[DFT-r2SCAN] film of Er3Si5 on Si(111), with interfacial As: interface energy = 0.26 J m-2
[DFT-r2SCAN] film of ZrB12 on ZnTe(001): interface energy = 1.53 J m-2
[DFT-r2SCAN] film of Ti3SiC2 on GaSb(100): interface energy = -0.63 J m-2
[DFT-r2SCAN] film of Ta2Co on H-terminated diamond(111): interface energy = 1.64 J m-2
[DFT-r2SCAN] RuAl on Ge(111): interface energy = 1.00 J m-2
[DFT-r2SCAN] PtTe2 on ZnO(0001): interface energy = 1.12 J m-2
[DFT-r2SCAN] Ir on SiGe(001): interface energy = -0.890 J m-2
[DFT-r2SCAN] film of Bi on SiGe(100): interface energy = 0.53 J m-2
[DFT-r2SCAN] α-FeSi2 on Si(111), with segregated As: interface energy = 1.32 J m-2
[DFT-r2SCAN] film of ScNi2Ga on InAlP2(001): interface energy = -0.25 J m-2
[DFT-r2SCAN] Sc3Si5 on Si(001), with segregated Mo: interface energy = 0.92 J m-2
[DFT-r2SCAN] film of MoIr3 on 3C-SiC(110): interface energy = 2.11 J m-2
[DFT-r2SCAN] film of Pt3In on GaN(000-1): interface energy = 0.59 J m-2
[DFT-r2SCAN] TiAl3 on AlN(000-1): interface energy = 1.78 J m-2
[DFT-r2SCAN] film of CaSi on Si(111), with interfacial Ga: interface energy = 0.50 J m-2
[DFT-r2SCAN] film of ZrN on CdTe(110): interface energy = 1.34 J m-2
[DFT-r2SCAN] film of Ti2Ga on Si(110): interface energy = 0.33 J m-2
[DFT-r2SCAN] film of Ir on AlSb(110): interface energy = -0.13 J m-2
[DFT-r2SCAN] film of TiPt8 on ZnO(10-10): interface energy = 0.65 J m-2
[DFT-r2SCAN] film of VIr3 on InAlAs2(110): interface energy = 1.07 J m-2
[DFT-r2SCAN] film of C49-TiSi2 on Si(100), with interfacial B: interface energy = 1.47 J m-2
[DFT-r2SCAN] V3Pt on InP(001): interface energy = 0.51 J m-2
[DFT-r2SCAN] film of TaIr3 on SiGe(110): interface energy = 0.36 J m-2
[DFT-r2SCAN] LaIr5 on 3C-SiC(110): interface energy = 0.81 J m-2